{"formula": "C3 N2 V1 Zr4", "sg": "R-3m, No. 166", "xc": "PET-OMAD-S (machine-learned potential)", "cell volume (hexagonal axes, 30 atoms) [Å³]": 345.2}
{"formula": "Hg2 Mg1 Te3", "sg": "Cc, No. 9", "xc": "r2SCAN", "cell volume [Å³]": 837.9, "number of formula units Z": 4}